Crystal; Symmetry; Functional; Remark; Result
RbTlI₂Br₂; Pnna; HSE06; -; net moment per formula unit 0.00 μB
γ-TiAl; P4/mmm; r2SCAN; the magnetic order is undecided; magnetic moment per formula unit 0.00 μB
Ni₉As₈; Fm-3m; PBEsol; -; total magnetic moment 0.00 μB/formula unit
Co₄GeO₈; F-43m; r2SCAN; -; magnetic moment per formula unit 0.00 μB
Eu₂Os₃Al₁₀; P4/mbm; PBE+U; -; magnetic moment 0.00 μB/formula unit
CuZnTi(PO₄)₃; R3c; r2SCAN; -; net magnetic moment 0.00 μB/formula unit
VNbO₄; P2₁; r2SCAN+D3(BJ)-ATM; another spin order may be lower; total spin moment 2.00 μB/formula unit
cristobalite-type BPO4; I-4; r2SCAN+rVV10; -; magnetic moment 0.00 μB per formula unit
CsAgP₂; Pcca; r2SCAN+rVV10; -; net magnetic moment 0.00 μB/formula unit
K₄CdBi₂; R-3m; r2SCAN; -; magnetic moment per formula unit 0.00 μB
LiAl3; P63/mmc; PBEsol; -; total magnetic moment 0.00 μB per formula unit
MnNi6; R-3m; PBEsol; another spin order may be lower; net magnetic moment per formula unit 2.99 μB